DFT results

r²SCAN+rVV10 predicts that Ga1 Mo1 Se1 Te2 (R3m) has a unit cell volume (hexagonal axes) of 761.4 Å³ and a number of atoms in the cell of 30.

r²SCAN+SOC gives As3 Sc4 Te1 (Cmmm) a unit cell volume (16 atoms) of 346.6 Å³.

r²SCAN predicts that Al3 B1 N4 (Pmn21) has a cell volume (16 atoms) of 146.6 Å³.

r²SCAN gives Na3InI3Cl3 (P1) a volume of the unit cell of 313.8 Å³ and a number of formula units Z of 1.

r²SCAN gives W2RhZn (P4/mmm) a unit cell volume of 1181 Å³ and a number of atoms in the cell of 80.

rSCAN gives Ag1 Cl6 Rb2 Sc1 (Fm-3m) a volume of the conventional unit cell of 1104 Å³ and a number of formula units Z of 4.

r²SCAN+rVV10 gives As2 Ba2 Bi1 (Immm) a unit cell volume of 314.4 Å³, a number of atoms in the cell of 10 and a volume per atom of 31.44 Å³.

r²SCAN gives Pd5 Si1 Zr1 (P4/mmm) a cell volume V of 109.7 Å³ and a number of formula units Z of 1.